DFT results

According to DFT (r2SCAN), GaZrO4 (P-1) has a unit-cell volume (48 atoms) of 596.2 Å³ and a volume per atom of 12.42 Å³.